Computed values

We ran r2SCAN on Pt3NiCoMo2 (space group Cmcm) and found that its cell volume V is 394.0 Å³ and its number of atoms in the cell is 28. We ran r2SCAN-L on W4VC5 (space group P-6m2) and found that its unit cell volume is 103.2 Å³ and its number of formula units Z is 1. We ran r2SCAN on Li2MgZrS4 (space group C2/m) and found that its volume of the unit cell is 569.6 Å³ and its number of formula units Z is 4. When Sc2YAl2N5 (space group R3m) is calculated with HISS, the cell volume V (hexagonal axes) is 317.9 Å³, the number of formula units Z is 3 and the volume per atom is 10.60 Å³. When arsenic trioxide (As2O3) (space group Pccn) is calculated with SevenNet-0+D3(BJ) (machine-learned potential) (remark: doubtful: it relaxed to a cell whose proportions differ from the given one's by over 8%), the unit cell volume is 298.2 Å³ and the number of formula units Z is 4. When In2Mg6Ba (space group P4/mmm) is calculated with HSE06, the conventional cell volume is 242.0 Å³ and the number of atoms in the cell is 9. When MnP-type WP (space group Pnma) is calculated with r2SCAN, the unit cell volume (8 atoms) is 116.3 Å³. When potassium metathioborate (KBS2) (space group Immm) is calculated with r2SCAN+rVV10, the unit-cell volume (16 atoms) is 351.5 Å³ and the volume per atom is 21.97 Å³. When Mg2Cr5C3 (space group R-3m) is calculated with r2SCAN, the unit cell volume (hexagonal axes, 30 atoms) is 376.5 Å³ and the volume per atom is 12.55 Å³. We ran rVV10 on TaPt2S3Se3 (space group Cm) and found that its unit cell volume (18 atoms) is 381.7 Å³. When praseodymium oxychloride (PrOCl) (space group P4/nmm) is calculated with LDA, the unit cell volume (6 atoms) is 102.5 Å³ and the volume per atom is 17.09 Å³. When WNbCN (space group Pmm2) is calculated with PET-OMat-S (machine-learned potential), the unit cell volume (4 atoms) is 43.69 Å³ and the volume per atom is 10.92 Å³. When MoWTa (space group I4mm) is calculated with r2SCAN, the unit cell volume (Z = 2) is 98.34 Å³. We ran PET-OMAD-S (machine-learned potential) on θ-alumina and found that its cell volume (20 atoms) is 188.7 Å³. We ran PBEsol on WMo3 (space group P4/mmm) and found that its cell volume V is 61.74 Å³ and its number of formula units Z is 1. When Ir5Rh6Fe (space group Immm) is calculated with r2SCAN, the unit cell volume (24 atoms) is 331.7 Å³.